First-principles data

Fe3Si on 4H-SiC(0001) by DFT (r2SCAN) => interfacial energy per unit area (γ_int) 2.61 J m-2
cubic BN (110)/perovskite SrBiO3 (10-1) interface by r²SCAN+rVV10 with HSE06 band edges => VBM of BN relative to SrBiO3 -0.52 eV, CBM of BN relative to SrBiO3 4.18 eV
Y6SbTe3S2 (C2/m, No. 12) by r²SCAN+rVV10 => N(EF) 0.40 per eV per atom
CaLaSn4 (Cmcm) by DFT (r2SCAN) => optical absorption per unit volume of a small spherical particle in water between 400 and 700 nm 14 μm²/μm³, optical absorption per unit volume of a small spherical particle in water between 700 and 1350 nm 4.0 μm²/μm³
Ti4NbN5 (C2/m, No. 12) by DFT (r2SCAN) => visible light transmittance of a 10 nm film 60 %, spectral width of the indefinite-permittivity range 0.00 eV, mean interband ε″ (800–2500 nm) 26
MgO (Fm-3m), Al on Mg's site next to interstitial H by hybrid DFT (HSE06) (remark: shallow levels aren't counted) => maximum stable defect charge q 2 e, q_min (most negative stable charge) 0 e
GaGeAsSe (P3m1, No. 156), electron transport by r²SCAN+SOC (remark: The undoped crystal's own electrons and holes change the coefficient by 10 μV/K or more up to 10¹⁸ per cm³ at 900 K, and the second set's often at heavier doping and lower temperature too. Those values hang on the gap, and on giving electrons and holes the same relaxation time. r2SCAN usually makes a gap too narrow. HSE06 gives these bands a gap of 1.10 eV) => peak relaxation-time-normalized power factor at 300 K with S at least 100 μV K⁻¹ in absolute value 18 ×10¹⁰ W/(m K² s)
NaCl-type potassium bromide by hybrid DFT (HSE06) => lattice constant a 6.647 angstrom [observed: a = 6.601 Å (NaCl type, 298 K)]
Ba4Mn3Ti(P2O7)4 (P1, No. 1) by r²SCAN+U => volume per atom 13 Å3/atom
Ca3Pt7Ga2 (R-3m) by DFT (r2SCAN) => N(EF) 0.35 per eV per atom
CsCaCdI5 (C2/c, No. 15) by r²SCAN+rVV10 => average Bader volume of Cs 41.1 Å^3, average Bader volume of Ca 14.8 Å^3, average Bader volume of Cd 23.1 Å^3, average Bader volume of I 55.5 Å^3
scheelite-type ErCrO4 by r²SCAN+U => mean atoms-in-molecules (AIM) charge on Er 2.28 e, mean atoms-in-molecules (AIM) charge on Cr 2.15 e, mean atoms-in-molecules (AIM) charge on O -1.11 e
Ta2Ni3Se8 (Pbam, No. 55) by DFT (r2SCAN) => DOS effective mass md* of the conduction band 0.82 m0, CB effective density of states at 300 K 1.9e+19 cm⁻³, energy separation to the next conduction band 0.10 eV, hole effective mass mh* 2.1 m0, hole density-of-states effective mass 4.2 m0, valence-band effective DOS at 300 K 2.1e+20 cm⁻³
Os2HfSn (Fm-3m) by r²SCAN+rVV10 => volume per atom 17 Å3/atom
AlGaSe3 (Cc, No. 9) by DFT (LDA) => volume per atom 26 Å3/atom
GeS (P21/m), at 600 K by r²SCAN+rVV10 => percentage ratio of third-order to harmonic forces under classical thermal sampling 27, 4ph percentage of the scattering rate of heat-carrying modes 13, wave-like tunneling share of κL in percent 8
MnWO4 (manganese tungstate) (C2/c, No. 15) by r²SCAN+U+rVV10 => hole effective mass at 14° from the a* axis 3.2 m0, hole mass along the b-axis 5.3 m0, hole band mass in a direction inclined at 14° to [001] 6.4 m0
BaNp2N4 (Fd-3m, No. 227) by DFT (r2SCAN) => total magnetic moment per atom 0.6 μ_B/atom
Ba2LaCu2CoO7 (Pmmm, No. 47) by r²SCAN+U => electron occupation of the 3d subshell per copper atom 9.2, VBM-referenced center of mass of the occupied Cu 3d partial DOS -3.71 eV, electron occupation of the 3d subshell per cobalt atom 7.1, VBM-referenced center of mass of the occupied Co 3d partial DOS -3.57 eV, electron occupation of the 2p subshell per oxygen atom 5.1, VBM-referenced center of mass of the occupied O 2p partial DOS -2.27 eV
Ho2(C2O4)(HPO3)2·4H2O (P-1, No. 2) by DFT (r2SCAN) => dimensionless Fröhlich coupling strength for electrons 11.6, Fröhlich coupling constant α for holes 12.1, mean polar LO phonon energy 57 meV
Ta4S9Br8 (I4mm) by r²SCAN+rVV10 => DOS effective mass md* of the conduction band 7.8 m0, CB effective density of states at 300 K 5.5e+20 cm⁻³, energy separation to the next conduction band 0.00 eV, hole effective mass mh* 4.7 m0, hole density-of-states effective mass 6.1 m0, valence-band effective DOS at 300 K 3.8e+20 cm⁻³
alpha-quartz silica, Sn_Si–Ga_Si pair by DFT (r2SCAN) => complex binding energy (Ga_Si[0] + Sn_Si[0] → (Ga_Si-Sn_Si)[0], positive if bound) 0.07 eV, complex binding energy (Ga_Si[-] + Sn_Si[0] → (Ga_Si-Sn_Si)[-], positive if bound) -0.02 eV
K4Ru2OCl10 (potassium μ-oxo-bis(pentachlororuthenate(IV))) (I4/mmm, No. 139) by r²SCAN+rVV10 => gravimetric heat capacity at constant volume (298 K) 0.530 kJ/(kg K)
silicon aluminum zirconium oxide glass (Al/(Si+Al+Zr) = 0.25, Zr/(Si+Al+Zr) = 0.23) by r²SCAN+rVV10 (remark: a learned potential made the glass) => average Born dynamical charge of aluminum 2.79 e, average Born dynamical charge of oxygen -1.84 e, average Born dynamical charge of silicon 3.33 e, average Born dynamical charge of zirconium 4.42 e
Cu5AgZn2 (Amm2, No. 38) by DFT (r2SCAN) => volume per atom 13 Å3/atom
MnGe(BO3)2 (R-3), (0001) surface, ending in half a plane of Mn over BO3, from the bulk band edges by hybrid DFT (HSE06) => surface electron affinity 0.3 eV
Mn2Ag5Ga (Pbam) by DFT (PBEsol) (remark: not the ground state; without LO-TO splitting) => ω_max(Γ) 191 cm^-1
YInGaN3 (P2_1, No. 4) by PET-OMat-S+D3(BJ) (machine-learned potential) => incompressibility 133 GPa
Mg2ZrTa3N6 (C2/m) by DFT (r2SCAN) => bare conduction-electron plasma energy Ep 4.10 eV, minimum principal-axis bare plasma energy ħω_p,min 2.90 eV, position of the lowest plasmon resonance 22.43 eV, plasmonic FOM (−Re ε/Im ε) at 633 nm 0.27, solar absorptance of an opaque sample 46 %
BaBiO3 (barium bismuthate) (C2/m, No. 12) by DFT (r2SCAN) => elastic tensor component C11 104 GPa, elastic tensor component C12 34.8 GPa, elastic tensor component C13 23.8 GPa, elastic tensor component C22 213 GPa, elastic tensor component C23 52.9 GPa, elastic tensor component C33 109 GPa
K2Ni(CO3)2·4H2O (P2_1/c, No. 14) by r²SCAN+U+rVV10 => energy above the hull (EAH) 0.0 meV per atom, ρ 2.43 g/cm^3
tetragonal CdSnAs2 (110)/cubic AlSb (110) interface by r²SCAN+rVV10 (remark: not checked against measurements) => VBM of CdSnAs2 relative to AlSb -0.20 eV, CBM of CdSnAs2 relative to AlSb -1.45 eV